At the r2SCAN+SOC level, electrons in CdSiAsP (I212121) shows a highest power factor over relaxation time (300 K) of 9.3 ×10¹⁰ W/(m K² s), a highest power factor over relaxation time (600 K) of 33 ×10¹⁰ W/(m K² s) and a highest power factor over relaxation time (900 K) of 62 ×10¹⁰ W/(m K² s). At the DFT-r2SCAN level, orthorhombic MoO$_3$ (molybdenum oxide) (Pna2$_1$) shows a largest Pockels coefficient of 32.1 pm/V, a largest n3r of 547 pm/V and a largest n3r over the permittivity along the field of 8.17 pm/V. According to r2SCAN+rVV10 shifted to the HSE06 gap, RbKNa2Se2 (P4mm) has an onset of direct absorption at 1 per μm of 3.06 eV, a calculated onset above band gap of 0.07 eV, an onset of direct absorption at 10 per μm of 3.99 eV, a direct absorption at 589 nm of 0.00 per μm and an efficiency of an ideal solar cell 0.5 μm thick by direct absorption of 3.8 %. According to r2SCAN+U+rVV10, monoclinic CsTlFeBr$_4$ (cesium thallium iron bromide) (P2$_1$/m) has a distance to the next valence band of its spin of 0.04 eV. According to DFT-r2SCAN, Zr3NbC2N2 (R-3m) has a states at the Fermi level of 0.30 per eV per atom. According to DFT-r2SCAN, tetragonal MoRu$_4$Al$_3$ intermetallic (P4/mmm) has a mean interband ε2 from 800 to 2500 nm of 17. At the r2SCAN+SOC level, holes in monoclinic Ga$_2$Se$_5$ (gallium selenide) (C2/m) shows a Seebeck coefficient at 300 K (doping 1e+18 per cm³) of 526 μV/K, a Seebeck coefficient at 300 K (doping 1e+19 per cm³) of 332 μV/K, a Seebeck coefficient at 300 K (doping 1e+20 per cm³) of 171 μV/K and a Seebeck coefficient at 300 K (doping 1e+21 per cm³) of 56 μV/K. At the r2SCAN+U level, orthorhombic CaNi$_2$Fe(PO$_4$)$_3$ (Imma) shows an electrons per atom (filled shells, O 2p) of 5.1 and a band centre from the valence band top (filled shells, O 2p) of -3.41 eV. At the DFT-r2SCAN level, SrMg2ZnGe (I4mm) shows a states at the Fermi level per eV per atom of its element (Sr 4d) of 0.41, a states at the Fermi level per eV per atom of its element (Zn 3d) of 0.005, a states at the Fermi level per eV per atom of its element (Ge 4s) of 0.019 and a states at the Fermi level per eV per atom of its element (Ge 4p) of 0.31. According to DFT-r2SCAN, Zr4Cu3Au (Pmm2) (remark: elastically unstable) has an elastic constant (C44) of 62.3 GPa and an elastic constant (C66) of 56.0 GPa. At the DFT-r2SCAN level, BaSr3Au2 (C2/m) shows a magnetisation of 0.010 T and a spin polarisation at Fermi level of -9 %. At the DFT-r2SCAN level, Mg4Ag2Ga5 (P2/m) shows a mean Bader charge (Mg) of 1.55 e, a mean Bader charge (Ag) of -1.14 e and a mean Bader charge (Ga) of -0.79 e. According to DFT-PBEsol, Ir5RhSi4 (C2/m) has a volume of 14 Å³ per atom. According to r2SCAN+U, triclinic MgSc$_2$VO$_6$ (magnesium scandium vanadium oxide) (P1) has a site moments (V) of 0.76 μB. According to DFT-HSE06, trigonal Sn$_2$Bi$_2$Po$_5$ (P$\bar{3}$m1) has a calculated band gap of 0.1 eV. At the DFT-r2SCAN level, triclinic Ti$_3$TeO$_8$ (P1) (remark: signs depend on the cell's orientation) shows a piezoelectric stress coefficient (e31) of 0.08 C/m², a piezoelectric stress coefficient (e32) of -0.07 C/m², a piezoelectric stress coefficient (e33) of -0.03 C/m², a piezoelectric stress coefficient (e34) of 0.11 C/m², a piezoelectric stress coefficient (e35) of -0.04 C/m² and a piezoelectric stress coefficient (e36) of -0.03 C/m². At the DFT-r2SCAN level, CrIr3 (Pm-3m) (at 600 K) shows a frequency below which heat is carried (50%) of 97 cm-1 and a frequency below which heat is carried (90%) of 165 cm-1. According to DFT-r2SCAN, orthorhombic Ca$_5$Sn$_2$P$_6$ (calcium tin phosphide) (Pbam) (at 300 kelvin) has a cubic forces at classical thermal displacements percent of harmonic of 19, a four phonon percent of heat carrying phonons scattering of 6 and a tunnelling percent of conductivity of 11. According to DFT-r2SCAN, tetragonal La$_2$MgAu$_3$Zn$_4$ intermetallic (P$\bar{4}$m2) has an interband ε2 (0.5 eV) of 88, an interband ε2 (0.75 eV) of 47, an interband ε2 (1 eV) of 28, an interband ε2 (1.25 eV) of 19, an interband ε2 (1.5 eV) of 15 and an interband ε2 (2 eV) of 12. At the DFT-r2SCAN level, rhombohedral Lu$_8$O$_8$H$_7$F (R3m) shows a volume of 12 Å³ per atom. According to r2SCAN+U, the lithium barium cerium bromide LiBaCeBr₆ (P3̄1c, no. 163) has a formation energy of -2.2 eV per atom. According to DFT-r2SCAN, orthorhombic NaCa$_2$RhO$_4$ (sodium calcium rhodium oxide) (Cmmm) has a formation energy of -2.3 eV per atom. According to DFT-r2SCAN, K2LiV5O14·5H2O (P-1) has a formation energy of -1.9 eV per atom. At the DFT-r2SCAN level, the (110) surface of Nb4Fe5Sb4 (P-43m) shows a surface energy of 1.6 J/m².